Computed values

triclinic C<sub>22</sub>H<sub>24</sub>CdCl<sub>2</sub>N<sub>8</sub>O<sub>2</sub>S<sub>2</sub> (P-1, no. 2)
functional: r²SCAN+rVV10
principal component of the electric field gradient at the cadmium site: 5.85 ×10²¹ V/m²
cadmium electric field gradient (EFG) asymmetry parameter: 0.77
principal component of the electric field gradient at the oxygen site: -16.5 ×10²¹ V/m²
oxygen electric field gradient (EFG) asymmetry parameter: 0.83
unsigned quadrupole coupling constant (QCC) of O: 10.2 MHz
highest O NQR frequency: 2.77 MHz